Simulation summary

With PBE, we obtain for Rh2NbGa (Fm-3m) a magnetic moment of 0.00 μB/formula unit.

Calculations on V2Mo2C3 (C2/m) with r2SCAN yield a net moment per formula unit of 0.00 μB.

With r2SCAN, we obtain for NiGaO(PO4) (C2/m) a net moment of 0.00 μB/formula unit.

With r2SCAN, we obtain for Ba2GdPaO6 (C2/m) a total magnetic moment per formula unit of 7.0 μB.

With r²SCAN+rVV10, we obtain for GeSi4H2I (C2/m) a net magnetic moment of 0.00 μB per formula unit.

With r2SCAN, we obtain for Ti2Nb2Pt5 (I4mm) (remark: the magnetic order is undecided) a magnetic moment of 0.6 μB/formula unit.

Calculations on CoPt4 (I4/m) with PBEsol yield a magnetic moment of 2.74 μB per formula unit.

With r2SCAN, we obtain for ScMgOsSn (F-43m) a net moment of 0.00 μB/formula unit.

With PBE, we obtain for MnIrAl (I-4m2) a magnetic moment of 0.00 μB per formula unit.

Calculations on YCr2AlO6 (R3) with WC (remark: another spin order may be lower) yield a magnetic moment of 6.0 μB per formula unit.

Calculations on MnAlCr4S8 (F-43m) with r2SCAN yield a net moment of 7.91 μB/formula unit.

Calculations on ZnGe2P2 (P2) with r²SCAN+rVV10 yield a total spin moment of 0.00 μB per formula unit.

Calculations on YZrGa (I4/mmm) with PBEsol yield a magnetic moment of 0.00 μB per formula unit.

Calculations on CaSrMn2O6 (P4/mmm) with PBE (remark: not the ground state) yield a total magnetization per formula unit of 6.02 μ_B.

With r²SCAN+rVV10, we obtain for CsNa2As (Fm-3m) a net moment per formula unit of 0.00 μB.

Calculations on Hf2BrCl5 (Amm2) with r²SCAN+rVV10 yield a net magnetic moment of 0.00 μB per formula unit.

With r2SCAN, we obtain for Mg2MnH7 (P-421m) a net magnetic moment of 0.00 μB per formula unit.

With r²SCAN+rVV10, we obtain for Rb3TlCl4 (Im-3m) a magnetic moment of 0.00 μB per formula unit.

Calculations on Rb2TaMnF6 (Fm-3m) with PBEsol+U (remark: doubtful: a reported test of magnetic order or of stability may not show what is said of it; another spin order may be lower) yield a magnetic moment per formula unit of 2.09 μB.

Calculations on ThZrFe4 (F-43m) with r2SCAN yield a total magnetic moment of 7.40 μB/formula unit.

With HLE17, we obtain for Cs2MoF5 (P4/mmm) (remark: not the ground state) a net moment per formula unit of 3.00 μB.

Calculations on InTaS2 (R3m) with r²SCAN+rVV10 yield a magnetic moment per formula unit of 0.00 μB.

Calculations on AgPI2F6 (P2/m) with r2SCAN yield a total magnetic moment of 0.00 μB/formula unit.

With MS0, we obtain for Cs2NaVI6 (P-3m1) (remark: another spin order may be lower) a magnetic moment of 2.0 μB per formula unit.